compound & space group & system & theory & result \\
\hline
Sr3(BO3)2 & R-3c & (0001) surface, ending in BO3 over 3 Sr, from the bulk band edges & HSE06 & surface ionization potential (IP) 5.87 eV \\
Fe1 Li1 S3 Ta1 & P3m1, trigonal & - & r²SCAN+rVV10 & theoretical smallest direct band-gap energy E_g,dir 0.32 eV \\
barium bismuth tantalate & I4/mmm, tetragonal & - & GGA-PBEsol & theoretical electronic band gap 2.10 eV \\
B4 Ti3 & Immm, orthorhombic & - & r²SCAN & B-p PDOS at E_F 0.0347 per eV per atom of any kind \\